Calculations on Ge<sub>2</sub>TeS<sub>3</sub> (#5) with revTPSS yield a cell volume of 303.1 Å³ and a number of formula units Z of 2. With DFT-r2SCAN, we obtain for Au<sub>2</sub>O in the cuprite structure a cell volume (6 atoms) of 105.7 Å³. Calculations on ScInO<sub>3</sub> (#160) with MACE-MPA-0 (machine-learned potential) yield a cell volume (hexagonal axes) of 198.3 Å³, a number of atoms in the cell of 15 and a volume per atom of 13.22 Å³. Calculations on NaBH<sub>4</sub> (#63) with PET-MAD-S 1.6 (machine-learned potential) yield a cell volume of 235.1 Å³ and a number of atoms in the cell of 24. With r2SCAN+rVV10, we obtain for ZnHg<sub>3</sub>F<sub>4</sub> (#14) a cell volume of 513.3 Å³ and a number of atoms in the cell of 32. Calculations on CoGaAl (Cmmm) with DFT-r2SCAN yield a cell volume of 509.4 Å³ and a number of atoms in the cell of 36. Calculations on Sn<sub>2</sub>CuAg<sub>5</sub> (#25) with PET-OMat-S (machine-learned potential) yield a cell volume (Z = 1) of 149.5 Å³ and a volume per atom of 18.69 Å³. Calculations on half-Heusler LiInSn (F-43m) with DFT-r2SCAN yield a cell volume of 302.5 Å³, a number of atoms in the cell of 12 and a volume per atom of 25.21 Å³. Calculations on ScAlO3 (Pm-3m) with DFT (LDA) yield a cell volume of 45.88 Å³ and a number of formula units Z of 1. With DFT-r2SCAN, we obtain for IrCr<sub>5</sub> (#123) a cell volume (6 atoms) of 78.96 Å³ and a volume per atom of 13.16 Å³. Calculations on AgRb<sub>2</sub>Cl<sub>7</sub> (#12) with PET-OMAD-S (machine-learned potential) yield a cell volume (Z = 2) of 589.7 Å³. With r2SCAN+D3(BJ)-ATM, we obtain for Cs5CuAs2 (R-3m) a cell volume (hexagonal axes, Z = 3) of 917.3 Å³. With DFT-r2SCAN, we obtain for Au<sub>2</sub>Pd<sub>6</sub>Mn (#12) a cell volume of 278.3 Å³ and a number of formula units Z of 2. Calculations on Sn3N2 (P-3m1) with r2SCAN+rVV10 yield a cell volume (5 atoms) of 90.80 Å³. Calculations on InTi<sub>4</sub>As<sub>3</sub> (#194) with DFT-PBEsol yield a cell volume (16 atoms) of 285.1 Å³. With MS2, we obtain for NiCo<sub>2</sub>RuSi<sub>8</sub> (#12) a cell volume (24 atoms) of 316.1 Å³. With DFT-r2SCAN, we obtain for pyrochroite MnO<sub>2</sub>H<sub>2</sub> a cell volume (5 atoms) of 44.35 Å³. Calculations on Cd2Zn3SeTe4 (R3m) with DFT-r2SCAN yield a cell volume (hexagonal axes) of 897.5 Å³ and a number of atoms in the cell of 30. Calculations on TiPtAg2 (P21/m) with EAM (force field) yield a cell volume (Z = 2) of 132.9 Å³. With PET-OMAD-S (machine-learned potential), we obtain for Zn2GeSiSb3As (P1) a cell volume (8 atoms) of 208.4 Å³ and a volume per atom of 26.06 Å³. Calculations on ScAlB2O6 (C2/c) with DFT-r2SCAN yield a cell volume of 323.2 Å³, a number of atoms in the cell of 40 and a volume per atom of 8.080 Å³. Calculations on Na2TeBr6 (Fm-3m) with PBEsol+D3(BJ) yield a cell volume (36 atoms) of 1062 Å³. Calculations on Ag<sub>3</sub>Fr<sub>4</sub>F<sub>10</sub> (#139) with DFT-r2SCAN yield a cell volume (34 atoms) of 661.3 Å³. With DFT-r2SCAN, we obtain for Zn<sub>2</sub>Ag<sub>2</sub>GeSiTe<sub>6</sub> (#4) a cell volume of 744.0 Å³, a number of atoms in the cell of 24 and a volume per atom of 31.00 Å³.